First-principles data

According to DFT (r2SCAN), rutile ruthenium oxide (-1.5% biaxial strain in the (110) plane) has a lowest optical phonon frequency at Γ (imaginary shown as negative) of 161.9 1/cm.

At the r²SCAN+rVV10 shifted to the HSE06 gap level, NaLiPbCl4 [Imma] shows a n(0) of 1.82, a high-frequency dielectric constant ε∞ of 3.32, a 589 nm refractive index of 1.87, a long-wavelength birefringence of 0.019, a birefringence Δn at 589 nm of 0.022 and a Vd of 26.

At the r²SCAN+rVV10 level, AuSb2F12 [P-1] shows a bulk modulus B of 21 GPa.

According to DFT (r2SCAN), GaAlNP [P3m1] (-1.5% uniaxial strain along [11-20]) has a unit-cell parameter a of 3.500 Å, a lattice constant c of 11.48 Å, a volumetric mass density of 3.900 g/cm3, a mean nearest-neighbour distance of 2.040 Å, a shortest bond length from Ga to its first coordination sphere of 2.079 Å and a distance from gallium to the furthest atom in its first coordination sphere of 2.354 Å.